Ba2CaWO6 (space group I4/m), Tm on Ca's site by r2SCAN with HSE06 band edges (remark: further charges may be stable) → unpaired electrons outside 4f shells (charge +1) 0.00, unpaired electrons outside 4f shells (charge 0) 1
zircon-type holmium arsenate, $\mathrm{As_{Ho}}$ defect by r2SCAN with HSE06 band edges (remark: further charges may be stable) → unpaired electrons outside 4f shells (charge +2) 0.00, unpaired electrons outside 4f shells (charge +1) 1, unpaired electrons outside 4f shells (charge 0) 0.00
Tb$_{3}$WO$_{6}$(BO$_{3}$) (space group P6$_{3}$, no. 173), $\mathrm{Ce_{Tb}}$ defect by r2SCAN with HSE06 band edges (remark: further charges may be stable) → unpaired electrons outside 4f shells (charge +1) 0.00, unpaired electrons outside 4f shells (charge 0) 1